K4MnMo3O12 in P-1 | r2SCAN+U | principal EFG component V_zz at the Mn site: 4.81 ×10²¹ V/m² | Mn quadrupolar asymmetry parameter η_Q: 0.78 | Mn quadrupolar coupling magnitude: 38.4 MHz | highest ν_NQR(Mn): 10.5 MHz
Ca4Rh4Si3 in C2/c | DFT (r2SCAN) | Ca-3d N(E_F) per eV per Ca atom: 0.25 | Rh-4d N(E_F) per eV per Rh atom: 0.48 | Si-3p N(E_F) per eV per Si atom: 0.56